DFT results

We ran r2SCAN+rVV10 on the (1 0 1) surface plane of Ge₂SeS (P2₁/m) (Ge-terminated, with Ge beneath) and found that its energy of the lowest unoccupied surface state below the CBM is 0.12 eV and its mean in-plane tensile surface stress is 0.6 N/m.